| formula | symmetry | system | functional | result |
|---|---|---|---|---|
| orthorhombic YCo5P2 (yttrium cobalt phosphide) | Immm, orthorhombic | - | r2SCAN | heat of formation -0.53 eV per atom |
| orthorhombic Ba2Au6AlGe (barium gold aluminum germanide) | Immm, orthorhombic | - | r2SCAN | plasma frequency 4.22 eV; rms band velocity at the Fermi level 7.61 ×10⁵ m/s; product of resistivity and mean free path 22.0 ×10⁻¹⁶ Ω m²; minimum plasma frequency 4.07 eV; ħω_p (max) 4.31 eV; product of bulk resistivity and mean free path (ρ_0λ) along the optimal axis 21.4 ×10⁻¹⁶ Ω m² |
| cubic BaTaO3 (barium tantalum oxide) | Pm-3m, cubic | spin-orbit: if heavy | Ziman's formula (on r2SCAN's electron-phonon coupling, with PBEsol's spin-orbit correction) | d ln ρ_e-ph/dT at T = 300 K (r2SCAN, SOC-corrected where applicable) 0.487 % per K |
| Zn0.375Mg0.625S0.4375Te0.5625/InAs on InAs(110) | - | - | HSE06 + spin-orbit coupling | VBO (Zn0.375Mg0.625S0.4375Te0.5625 − InAs) -0.645 eV; calculated band gap of Zn0.375Mg0.625S0.4375Te0.5625 2.171 eV; calculated band gap of InAs 0.300 eV |